First-principles data

NaSn2P2 (space group R-3m, no. 166) was studied in r2SCAN+rVV10, from the Fermi surface, where its ⟨ħω_p⟩ equals 2.63 eV.